Cu3Au2 (Immm)
functional: r2SCAN
formation energy: 0.0 eV/atom

In5AlP4Sb2 (P3m1)
functional: r2SCAN
formation energy: -0.3 eV/atom

Pt2InSn (P4/mmm)
functional: PET-OMAD-S (machine-learned potential)
formation energy: -0.3 eV/atom

RbTlTe (R3m)
functional: r2SCAN
formation energy: -0.8 eV/atom